{"formula": "Li2Pt3B", "sg": "P4332", "xc": "DFT (r2SCAN)", "Pt 5d projected DOS at the Fermi level (states/eV per Pt atom)": 0.30, "B 2p projected DOS at the Fermi level (states/eV per B atom)": 0.40}